Simulation summary

Task: estimate the DFT (r2SCAN) result for BaAg2S2 [Pnma, no. 62].
Answer: average electron effective mass 0.27 m_0

Task: estimate the r2SCAN+rVV10 result for Cs2NaTbCl6 [Fm-3m, no. 225].
Answer: average electron effective mass 1.60 m_0

Task: estimate the DFT (PBEsol) result for LuGeNO2 [Imma, no. 74].
Answer: average electron effective mass 0.79 m_0

Task: estimate the HSEsol result for Cd3SnSe4 [I-42m, no. 121] (remark: doubtful).
Answer: average electron effective mass 0.31 m_0

Q: What does mTASK give for ordered Cs0.4Rb0.6H [C2/m, no. 12] (remark: doubtful)?
A: The average electron effective mass is 0.63 m_0.

Q: What does DFT (r2SCAN) give for Na2YSbO4 [P2/m, no. 10]?
A: The average electron effective mass is 0.47 m_0.

Q: What does r2SCAN+U give for LaFe2SnO6 [P1, no. 1]?
A: The average electron effective mass is 1.40 m_0.

Q: What does r2SCAN+rVV10 give for KNaSnS3 [Cmcm]?
A: The average electron effective mass is 0.40 m_0.